DFT results

With r2SCAN, we obtain for Ni2ZnAl2 (P-3m1) an electronic density of states at the Fermi level N(E_F) of 0.38 per eV per atom. With r2SCAN, we obtain for InLaYZn (F4̄3m) an electronic density of states at the Fermi level N(E_F) of 0.80 per eV per atom. With r2SCAN, we obtain for Mn₂TiZr (P4/mmm) an electronic density of states at the Fermi level N(E_F) of 1.13 per eV per atom. Calculations on Sr2RhAuAl4 (Amm2) with r2SCAN yield an electronic density of states at the Fermi level N(E_F) of 0.43 per eV per atom. Calculations on Cu₂Ga₃Pd (Pmc2₁) with r2SCAN yield an electronic density of states at the Fermi level N(E_F) of 0.23 per eV per atom. With r2SCAN, we obtain for Pt₂TiZn₂ (Cmmm) an electronic density of states at the Fermi level N(E_F) of 0.39 per eV per atom. With r2SCAN, we obtain for CaCuSi (P6₃/mmc) an electronic density of states at the Fermi level N(E_F) of 0.62 per eV per atom. Calculations on GaIn₂Rh₂ (Immm) with r2SCAN yield an electronic density of states at the Fermi level N(E_F) of 0.37 per eV per atom. Calculations on PtSn₅ (I4/mcm) with r2SCAN yield an electronic density of states at the Fermi level N(E_F) of 0.51 per eV per atom. With r2SCAN, we obtain for RhSn (P6₃/mmc) an electronic density of states at the Fermi level N(E_F) of 0.36 per eV per atom. Calculations on FeHfSn (P6̄2m) with r2SCAN yield an electronic density of states at the Fermi level N(E_F) of 0.36 per eV per atom. With r2SCAN+rVV10, we obtain for AuClTe₂ (Cmcm) an electronic density of states at the Fermi level N(E_F) of 0.057 per eV per atom. Calculations on Al₄CuLa (Cmcm) with r2SCAN yield an electronic density of states at the Fermi level N(E_F) of 0.28 per eV per atom. Calculations on Ga₃Ir₂RhTi₃ (P6̄2m) with r2SCAN yield an electronic density of states at the Fermi level N(E_F) of 0.15 per eV per atom. Calculations on Ba8Bi10O27 (R-3) with r2SCAN yield an electronic density of states at the Fermi level N(E_F) of 0.063 per eV per atom. Calculations on RaCr5Se8 (C2/m) with r2SCAN yield an electronic density of states at the Fermi level N(E_F) of 0.33 per eV per atom. Calculations on BaAgAl (C2/m) with r2SCAN yield an electronic density of states at the Fermi level N(E_F) of 0.61 per eV per atom. Calculations on Sb₂Ti₃V₃ (R32) with r2SCAN yield an electronic density of states at the Fermi level N(E_F) of 1.08 per eV per atom. With r2SCAN, we obtain for AgGaMgPd (F4̄3m) an electronic density of states at the Fermi level N(E_F) of 0.29 per eV per atom. Calculations on MoNiPt₁₄ (P4/mmm) with r2SCAN yield an electronic density of states at the Fermi level N(E_F) of 1.14 per eV per atom. With r2SCAN, we obtain for As₃Ni₄Sr (P4/mmm) an electronic density of states at the Fermi level N(E_F) of 0.66 per eV per atom. With r2SCAN, we obtain for Ca₂NiPt₂ (Immm) an electronic density of states at the Fermi level N(E_F) of 0.40 per eV per atom. Calculations on Pd₇Pt₂Sr₃ (R3̄m) with r2SCAN yield an electronic density of states at the Fermi level N(E_F) of 0.92 per eV per atom. Calculations on Sb₅ScU₃ (P6₃/mcm) with r2SCAN+rVV10 yield an electronic density of states at the Fermi level N(E_F) of 0.59 per eV per atom. With r2SCAN, we obtain for Al₇Ba₂Cu (P4̄m2) an electronic density of states at the Fermi level N(E_F) of 0.34 per eV per atom. Calculations on Sr2Ga5Ge3 (P-4m2) with r2SCAN yield an electronic density of states at the Fermi level N(E_F) of 0.25 per eV per atom. Calculations on CaRh₂Ti₂ (I4/mmm) with r2SCAN yield an electronic density of states at the Fermi level N(E_F) of 0.86 per eV per atom.